We ran r²SCAN on Li₂CrHfS₄ (space group P2/m) and found that its volume is 17.4 Å³ per atom.
We ran r²SCAN on Ca₂IrN₂ (space group I4/mmm) and found that its shear modulus is 55.5 GPa, its Young's modulus is 139 GPa, its Poisson ratio is 0.25, its density is 6.21 g/cm³, its hydrostatic bulk modulus is 88.6 GPa and its universal anisotropy index is 0.51.
We ran r²SCAN on IrPd5 (space group Cmmm) and found that its states at the Fermi level per eV per atom of its element (Ir 5d) is 2.53 and its states at the Fermi level per eV per atom of its element (Pd 4d) is 1.21.
We ran r2SCAN+rVV10 on La₈AsP₃Se₄ (space group R3̄m) and found that its reflectance (450 nm) is 28 %, its reflectance (550 nm) is 23 %, its reflectance (633 nm) is 15 % and its reflectance (650 nm) is 13 %.
We ran r²SCAN on Ag₂MgSiS₄ (space group I4̄2m) and found that its strongest Raman line is 67 cm-1, its strongest Raman line percent of area is 25, its strongest Raman line efficiency is 500 ×10⁻⁹ per cm per sr, its total Raman efficiency is 2000 ×10⁻⁹ per cm per sr and its mean electronic permittivity is 5.28.
We ran r2SCAN+U on CaVSi2O7 (space group C2) and found that its magnetisation is 0.094 T.
When MgZn₃Al₁₂ (space group P4/mmm) is calculated with r²SCAN, the mean Bader charge (Mg) is 1.55 e, the mean Bader charge (Zn) is -0.57 e and the mean Bader charge (Al) is 0.01 e.
When ScAuSe₂ (space group R3̄m) is calculated with HISS, the calculated band gap is 1.77 eV.
When the Pm3̄m RuAl (111)/R3̄m YOF (0001) interface is calculated with r2SCAN+rVV10 (remark: this method failed a lab check: work of separation), the work of separation is 0.65 J/m².
When the point defect Al(Ga) in CuGaGe (space group F4̄3m) (1/8 substitution) is calculated with r²SCAN, the density of states within about 0.4 eV of the Fermi level is 0.310 states/eV per atom.
We ran HSE06 on the neutral point defect Va(Ti) (site 2 of 3) in ZrTi₅C₆ (space group P4/mmm) (relative to the pure elements, supercell of 48 atoms) (remark: doubtful: it includes the strain energy of another functional's geometry) and found that its formation energy is 10.11 eV.
When PbF₄ (lead tetrafluoride) (space group I4/mmm) is calculated with r²SCAN, the mean voltage with Li down to 1.5 V is 3.77 V, the capacity for Li down to 1.5 V is 379 mAh/g and the change of volume with Li down to 1.5 V is 29 %.
When Ga₂Al₄P₃Sb₃ (space group Pmm2) is calculated with HSE06, the formation energy is -0.38 eV per atom.
We ran SevenNet-l3i5 (machine-learned potential) on BaPdGe₃ (space group I4mm) and found that its lowest optical phonon at the zone centre (negative if imaginary) is 64.40 cm⁻¹.
We ran r²SCAN on SrPd₂PtAs (space group P4/nmm) and found that its absorption of a small sphere in water (400 to 700 nm) is 18 μm²/μm³ and its absorption of a small sphere in water (700 to 1350 nm) is 6.3 μm²/μm³.
When free carriers (electrons) in RbAlSiO₄ (space group Pna2₁) is calculated with r2SCAN + spin-orbit coupling, the Seebeck coefficient at 900 K (doping 1e+18 per cm³) is -538 μV/K, the Seebeck coefficient at 900 K (doping 1e+19 per cm³) is -342 μV/K and the Seebeck coefficient at 900 K (doping 1e+20 per cm³) is -159 μV/K.